Compound	Space group	Case	Theory	Site-averaged isomer shift δIS (rel. to Ru metal) [mm/s]
Ru4Al3Si	R-3m, rhombohedral	99Ru Mössbauer spectrum	r²SCAN	-0.40